First-principles data

* InNa5Cl8 (#65): r²SCAN+rVV10 electron density-of-states effective mass 0.99 m_0, effective conduction band density of states (300 K) 2.5e+19 per cm³, energy separation to the next conduction band 2.34 eV, hole mass 2.9 m_0, hole DOS mass mdh 3.6 m_0, valence band effective density of states Nv at 300 K 1.7e+20 per cm³